tilasite (CaMg(AsO4)F), O-site N, on the 8f position with (x, y, z) = (0.11, 0.22, 0.62); r2SCAN with HSE06 band edges; transition level ε(+1/0) measured from the VBM: 1.65 eV; donor ionization energy (+1/0): 4.66 eV; acceptor ionization energy (0/−1): 2.91 eV; transition level ε(0/−1) measured down from the CBM: 3.41 eV
tetragonal SmAg2Si2 (No. 139); DFT-r2SCAN; plasma frequency along the a axis: 4.5 eV; plasma energy along the c axis: 4.1 eV
YHfNi (P4/nmm); DFT-r2SCAN; average interband contribution to Im(ε) in the 800–2500 nm range: 20
tetragonal Y10Sn4C3 (No. 139); DFT-r2SCAN; density of electronic states at εF: 0.37 per eV per atom